Computed values

Compound & Symmetry & Method & Result \\
\hline
gadolinium phosphide (GdP7) & P21/c, monoclinic & r2SCAN & ⟨q_Bader⟩(Gd) 1.81 e; ⟨q_Bader⟩(P) -0.26 e \\
Y4AgZn3 intermetallic & P4/mmm, tetragonal & r2SCAN & ⟨q_Bader⟩(Y) 1.51 e; ⟨q_Bader⟩(Ag) -1.58 e; ⟨q_Bader⟩(Zn) -1.49 e \\
GeAsTe3 & P21/m, monoclinic & r²SCAN+rVV10 & ⟨q_Bader⟩(Ge) 0.43 e; ⟨q_Bader⟩(As) 0.18 e; ⟨q_Bader⟩(Te) -0.20 e \\
TiF & P3m1 & r²SCAN+U+rVV10 & ⟨q_Bader⟩(Ti) 0.80 e; ⟨q_Bader⟩(F) -0.80 e \\
RbAg3Br6 & P1 & r²SCAN+rVV10 & ⟨q_Bader⟩(Rb) 0.86 e; ⟨q_Bader⟩(Ag) 0.61 e; ⟨q_Bader⟩(Br) -0.45 e \\
yttrium nickel germanide (YNi2Ge2) & P4/nmm, tetragonal & r2SCAN & ⟨q_Bader⟩(Y) 1.75 e; ⟨q_Bader⟩(Ni) -0.51 e; ⟨q_Bader⟩(Ge) -0.37 e \\
CuC4NH3I & P-1 & r²SCAN+rVV10 & ⟨q_Bader⟩(Cu) 0.46 e; ⟨q_Bader⟩(C) 0.25 e; ⟨q_Bader⟩(N) -1.30 e; ⟨q_Bader⟩(H) 0.10 e; ⟨q_Bader⟩(I) -0.45 e \\
ordered Hf0.2Ti0.8Se2 & P-3m1, trigonal & r²SCAN+rVV10 & ⟨q_Bader⟩(Hf) 2.02 e; ⟨q_Bader⟩(Ti) 1.72 e; ⟨q_Bader⟩(Se) -0.89 e \\